LaNbGe (I4/mmm, #139) by DFT (r2SCAN) → net moment 0.00 μB/atom
stannite Cu2HgGeTe4 (I-42m) by HSEsol → net moment 0.00 μB/atom
CdCl2-type CoCl2 by r2SCAN+U+rVV10 (remark: in its own antiferromagnetic order) → net moment 0.00 μB/atom
SrCd(CN2)2 (R-3m, #166) by hybrid DFT (HSE06) → net moment 0.00 μB/atom
MnZn5 (Amm2, #38) by DFT (r2SCAN) → net moment 0.00 μB/atom
BaSrNiVO6 (F-43m, #216) by optB88-vdW → net moment 0.10 μB/atom
NiZnSn2O6 (R3, #146) by AM05 → net moment 0.20 μB/atom
Cs2RbTa3O6(BO3)2 (Cm) by PBE0 → net moment 0.00 μB/atom